First-principles data

revPBE predicts that Nb3Au in Pm-3n has a local spin moment on Nb of 0.00 μB.